Simulation summary

bismuth triazide (Bi(N₃)₃) [P1̄], (0 1 0) facet / band alignment (HSE06, as a correction to r²SCAN+rVV10) / minimum band offset relative to silicon (HSE06): -0.15 eV / hole barrier height from Si (HSE06, most stable facet): 2.01 eV / ΔE_c relative to Si (HSE06, lowest-energy surface): -0.15 eV
zircon-type NbBO₄, (1 0 1) facet / band alignment (HSE06, as a correction to r²SCAN+rVV10) (remark: about 0.7 eV less on a face of like energy) / minimum band offset relative to silicon (HSE06): 0.51 eV / ΔE_c relative to Si (HSE06, lowest-energy surface): 0.51 eV